Simulation summary

Formula	Space group	Case	Method	Remark	Result
Ag8ZnGa2	C2/m	-	DFT (r2SCAN)	-	optical reflectivity R at 450 nm 70 %; optical reflectivity R at 550 nm 76 %; optical reflectivity R at 633 nm 78 %; optical reflectivity R at 650 nm 79 %
tetragonal MnGaSi	I4/mmm	(101) surface, 8.7 Å film	DFT (r2SCAN)	doubtful	DOS near E$_{F}$ (about ±0.2 eV) 0.350 states/eV per atom; spin polarization near the Fermi level 29.56 %; maximum local spin moment 3.883 μ_B
tetragonal CdZnCl$_{4}$	P$\bar{4}$2m	-	HSE06+D3	-	total magnetic moment per atom 0.00 Bohr magnetons per atom
monoclinic PbMoO$_{4}$	P2$_{1}$/c	-	hybrid DFT (HSE06)	-	theoretical smallest valence-to-conduction band separation at the same k-point 3.75 eV